First-principles data

| crystal | symmetry | method | K_0 [GPa] |
|---|---|---|---|
| NiPd₃O₄ | Pmna | r²SCAN+U | 174 |
| SrMgNi₂ | Pmma | r²SCAN | 49 |
| rhombohedral LaCuO₃ | - | r²SCAN | 176 |
| GaHfSbO₆ | P4₂nm | r²SCAN | 216 |